Calculated properties

At the DFT (r2SCAN) level, L12 NpGa3 shows a Np 6d projected DOS at the Fermi level (states/eV per Np atom) of 0.42, a Np 5f projected DOS at the Fermi level (states/eV per Np atom) of 0.81, a Ga 4s projected DOS at the Fermi level (states/eV per Ga atom) of 0.045 and a Ga 4p projected DOS at the Fermi level (states/eV per Ga atom) of 0.19. At the r²SCAN with HSE06 band edges level, interstitial Li in α-SrCN2 [Pnma] (in the growth that favours it most) shows a formation energy at the VBM for charge state +1 of -2.79 eV.